{"formula": "L12 VIr3(100) grown on tetragonal Ba4Sb2O(001)", "xc": "r2SCAN+rVV10", "remark": "this method failed a lab check: work of separation", "interface separation energy [J m⁻²]": 1.99}
{"formula": "CrWN2", "sg": "R3m", "xc": "r²SCAN", "remark": "not the ground state", "density of states N(E) averaged over approximately EF ± 0.2 eV [states/eV per atom]": 0.432, "average Fermi velocity [10⁵ m/s]": 3.653, "spin polarization near the Fermi level [%]": -13.62, "largest on-site spin moment [μB]": 2.601}
{"formula": "monoclinic Au2AgCsSe2", "sg": "C2/m, no. 12", "xc": "HSE", "computed lowest direct bandgap [eV]": 2.43, "computed energy gap including spin-orbit interaction [eV]": 2.05, "computed Eg^dir (with SOC) [eV]": 2.31}
{"formula": "cubic Sc2O3", "expt.": "band gap 6.0 eV (cubic)", "xc": "HSE", "computed energy gap [eV]": 5.72}
{"formula": "C8H8Br4", "sg": "P21/c", "case": "+0.75% biaxial strain in the (001) plane", "xc": "HSE06+D3", "maximum first-shell bond length around hydrogen [angstrom]": 1.097, "(001) out-of-plane strain [%]": -0.376}
{"formula": "zinc-blende CdTe", "sg": "F-43m", "case": "(100) surface, ending in half a plane of Cd over Te, from the bulk band edges", "expt.": "CdTe (F-43m): surface ionisation energy 5.78 eV", "xc": "r2SCAN+rVV10", "valence band maximum below the vacuum level [eV]": 5.32}
{"formula": "rhombohedral Zn2Cd2CaTe5", "sg": "R3m, no. 160", "case": "+0.75% uniaxial deformation along [0001]", "xc": "GGA-PBEsol", "strain-induced change in total energy [meV per atom]": 0.337, "axial stress under uniaxial loading (tensile positive) [GPa]": 0.438}
{"formula": "K2NaNpSe4", "sg": "P2/m", "xc": "r2SCAN+rVV10", "atomisation energy per atom [eV per atom]": 3.75, "ρ [g/cm³]": 4.70, "heat of formation with spin-orbit effects included [eV per atom]": -1.423}
{"formula": "ZrNb3Ru", "sg": "R3m", "xc": "HSE", "remark": "doubtful: it includes the strain energy of another functional's geometry", "ΔEf [eV per atom]": -0.17}
{"formula": "orthorhombic AuRhV", "sg": "Cmcm, no. 63", "xc": "r²SCAN", "avg. Im ε_inter for λ from 800 to 2500 nm": 38}
{"formula": "triclinic C18H30CdN4O6S2", "sg": "P-1, no. 2", "xc": "r2SCAN+rVV10 shifted to the HSE06 gap", "n(0)": 1.70, "electronic part of the relative permittivity (εel)": 2.90, "n(589 nm)": 1.74, "static electronic birefringence": 0.214, "Δn(589 nm)": 0.248, "Abbe's number": 27}
{"formula": "monoclinic InRbSb", "sg": "C2/m, no. 12", "xc": "r2SCAN+rVV10", "average QTAIM charge of Rb [e]": 0.74, "average QTAIM charge of In [e]": 0.22, "average QTAIM charge of Sb [e]": -0.96}
{"formula": "monoclinic SrNaPS4", "sg": "P21/m, no. 11", "xc": "r2SCAN+rVV10", "effective hole mass parallel to b [m_e]": 0.43, "hole mass 13° off [10−1] [m_e]": 3.7, "effective mass of holes in the [101] direction [m_e]": 20}
{"formula": "K2CaZn2Se4", "sg": "C2/m", "xc": "r2SCAN+rVV10", "first-neighbor distance r(Zn–Se) [angstrom]": 2.38, "first-neighbor distance r(Ca–Se) [angstrom]": 2.90, "first-neighbor distance r(K–Se) [angstrom]": 3.35}
{"formula": "K2NiF4-type Ca2GeO4", "sg": "I4/mmm", "case": "N on O's site, site 4c at 0 0.5 0", "xc": "r2SCAN with HSE06 band edges", "remark": "further charges may be stable", "emission FWHM at 300 K for electron capture in charge state 0 [eV]": 0.72}
{"formula": "BaIn2ThCl8", "sg": "Pmmm", "xc": "r2SCAN+rVV10", "absolute value of the nuclear quadrupole coupling constant of indium [MHz]": 53.0, "In NQR frequency ν_NQR (highest line) [MHz]": 8.80, "electric field gradient Vzz at Th [×10²¹ V/m²]": -15.5, "Th-site field-gradient asymmetry parameter": 0.85, "absolute value of the nuclear quadrupole coupling constant of thorium [MHz]": 1165, "Th NQR frequency ν_NQR (highest line) [MHz]": 316}